Simulation summary

According to r²SCAN, Mg3Ni2Tb2 (Cmmm, orthorhombic) has a unit cell volume of 299.9 Å³ and a number of atoms in the cell of 14.

At the GGA-PBEsol level, Co4Mg3Si4 (I-43m, cubic) shows a unit cell volume (Z = 2) of 319.2 Å³.

According to PET-OMat-S (machine-learned potential), Fe2OSe (Cmmm, orthorhombic) has a cell volume V (Z = 2) of 126.3 Å³.

At the MACE-MPA-0 (machine-learned potential) level, Cu3Ni (Pm-3m) shows a volume of the conventional unit cell of 46.87 Å³ and a number of atoms in the cell of 4.

According to r²SCAN, Ca6PdSi2 (P-62m, hexagonal) has a unit-cell volume of 247.7 Å³ and a number of atoms in the cell of 9.

According to r²SCAN, AgTeTl (Pnma, orthorhombic) has a unit-cell volume (Z = 4) of 342.1 Å³.

According to GGA-PBE, Ba2ZrSnO6 (Fm-3m) has a unit cell volume (40 atoms) of 596.4 Å³.

At the GGA-PBE level, perovskite N2OSmTa shows a volume of the unit cell (Z = 4) of 257.0 Å³.

According to r²SCAN, SmCrB4 (Pbam) has a unit cell volume of 245.8 Å³, a number of atoms in the cell of 24 and a volume per atom of 10.24 Å³.

According to r²SCAN+rVV10, ClN2S3 (C2/m, monoclinic) has a unit cell volume (Z = 4) of 449.3 Å³.

According to HSE, AlTiTaO6 (P321) has a conventional cell volume (Z = 3) of 270.8 Å³.

At the WC level, Al4CuMo (I4/mmm, tetragonal) shows a volume of the unit cell (12 atoms) of 210.9 Å³.

At the HSE level, LuO4Y (Cm, monoclinic) shows a unit-cell volume (Z = 2) of 150.1 Å³ and a volume per atom of 12.51 Å³.

At the r²SCAN level, YSc2Hf3CN5 (Cm) shows a cell volume (24 atoms) of 291.5 Å³.

At the GGA-PBEsol level, FeCoPdCu (Pmmm) shows a unit cell volume of 48.32 Å³ and a number of atoms in the cell of 4.

At the GGA-PBE level, IrLi2Mg (Fm-3m, cubic) shows a cell volume (Z = 4) of 225.9 Å³.

According to SCAN, PtCd5 (P-6m2) has a conventional cell volume of 117.7 Å³ and a number of atoms in the cell of 6.

At the r²SCAN+D4 level, CdSb-type SbZn shows a conventional cell volume of 385.6 Å³ and a number of atoms in the cell of 16.

At the GGA-PBE level, hexagonal Ni2Si shows a cell volume (6 atoms) of 66.51 Å³.

According to CHGNet 0.3.0 (machine-learned potential), CaMn2O3 (Cmmm, orthorhombic) has a cell volume V (12 atoms) of 164.0 Å³.

At the GGA-PBEsol level, Ni3Zn3GaSb (Amm2) shows a volume of the unit cell (Z = 2) of 215.1 Å³.

At the DFT-LDA level, monoclinic BaCO3 (P21/m) shows a unit cell volume (Z = 2) of 146.4 Å³ and a volume per atom of 14.64 Å³.

At the PET-OMAD-S (machine-learned potential) level, LaScGe (I4/mmm) shows a volume of the unit cell (Z = 4) of 297.4 Å³ and a volume per atom of 24.78 Å³.

At the DFT-LDA level, m-O2Zr shows a volume of the conventional unit cell of 136.6 Å³, a number of formula units Z of 4 and a volume per atom of 11.38 Å³.